Calculated properties

r2SCAN run on beryllium orthophosphate (Be3(PO4)2) (space group R3, No. 146) finished: hole self-trapping energy = 1.00 eV, STH level depth = 2.50 eV, energy level above the VBM of a hole self-trapped on O = 2.50 eV
r2SCAN run on Ba7YF17 (barium yttrium fluoride) (space group F-43m, No. 216) finished: hole self-trapping energy = 1.67 eV, STH level depth = 4.67 eV
r2SCAN run on yttrium monoaluminate (YAlO3) (space group R-3c, No. 167) finished: hole self-trapping energy = 0.47 eV, STH level depth = 1.54 eV